Calculated properties

According to HSE, ordered W0.5Mo0.5Si2 (P4/nmm) has a cell volume V of 159.6 Å³, a number of atoms in the cell of 12 and a volume per atom of 13.30 Å³.

At the MEAM (force field) level, MnFeCo (Fmm2) shows a volume of the unit cell of 139.9 Å³, a number of formula units Z of 4 and a volume per atom of 11.66 Å³.

At the r²SCAN level, NdCuW2O8 (P-1) shows a unit cell volume (Z = 1) of 163.0 Å³.

At the r²SCAN+rVV10 level, CNb (Pm-3m) shows a volume of the unit cell (Z = 3) of 84.30 Å³.

According to PET-OMAD-S (machine-learned potential), BaO9Sb7 (P4/mmm) has a conventional cell volume of 276.9 Å³ and a number of atoms in the cell of 17.

At the r²SCAN level, F7H4NSnZr (Pmna) shows a cell volume V of 635.0 Å³, a number of formula units Z of 4 and a volume per atom of 11.34 Å³.

At the r²SCAN level, Ge39Se32TcTe8 (P1) shows a unit cell volume of 2009 Å³ and a number of atoms in the cell of 80.

According to PET-OMat-S (machine-learned potential), NbO4V (Cmmm) has a unit cell volume of 139.5 Å³ and a number of formula units Z of 2.

According to r²SCAN+rVV10, C4N6 (Cmce) has a unit cell volume of 532.8 Å³ and a number of atoms in the cell of 40.

According to SevenNet-l3i5 (machine-learned potential), AuLa2Li5Y4 (I4/mmm) has a volume of the unit cell (24 atoms) of 632.0 Å³.

According to MACE-MPA-0 (machine-learned potential), Hg (P6_3/mmc) has a cell volume of 120.3 Å³, a number of atoms in the cell of 4 and a volume per atom of 30.07 Å³.

According to r²SCAN, CuAl3O5 (C2/m) has a volume of the unit cell (Z = 12) of 1021 Å³.

At the r²SCAN+rVV10 level, HfInBiSe (P-3m1) shows a unit-cell volume of 205.6 Å³, a number of formula units Z of 2 and a volume per atom of 25.70 Å³.

At the GGA-PBE level, rock-salt BiSc shows a cell volume of 220.1 Å³ and a number of atoms in the cell of 8.

According to SevenNet-l3i5 (machine-learned potential), AsGa2Sb (P3m1) has a unit cell volume of 426.2 Å³ and a number of formula units Z of 4.

At the GGA-PBE level, FePdSc (Imma) shows a unit cell volume (Z = 4) of 193.5 Å³.

According to r²SCAN, AtLa3O7 (Cmcm) has a cell volume of 718.5 Å³, a number of atoms in the cell of 44 and a volume per atom of 16.33 Å³.

At the MACE-MPA-0 (machine-learned potential) level, BiO10Sb2Ta (Pm) shows a cell volume of 211.3 Å³ and a number of formula units Z of 1.

At the r²SCAN level, C4Sn3Ti (P3m1) shows a volume of the conventional unit cell of 122.7 Å³ and a number of formula units Z of 1.

At the HSEsol level, LaCuMgSe3 (Cmcm) shows a cell volume of 510.0 Å³, a number of formula units Z of 4 and a volume per atom of 21.25 Å³.

At the PET-OMat-S (machine-learned potential) level, Pt3Y2Zn (R-3m) shows a unit cell volume (hexagonal axes, 18 atoms) of 337.4 Å³ and a volume per atom of 18.75 Å³.

According to GGA-PBEsol, FeGeHf (P-62m) has a volume of the unit cell of 132.0 Å³ and a number of formula units Z of 3.

At the MEAM (force field) level, AlCo2Ni (R3m) shows a unit cell volume (hexagonal axes, Z = 6) of 287.0 Å³.

According to r²SCAN+rVV10, BeIn2Se4 (I-4) has a unit cell volume of 350.8 Å³, a number of atoms in the cell of 14 and a volume per atom of 25.06 Å³.